YSc2Al2 (Cmcm, No. 63); DFT (r2SCAN); formation energy: -0.4 eV/atom
LiSr4Si4N8F (P4nc, No. 104); DFT (r2SCAN) (remark: signs depend on the cell's orientation); Pockels coefficient (r13): -0.54 pm/V; Pockels coefficient (r51): -0.17 pm/V; Pockels coefficient (r33): 0.00 pm/V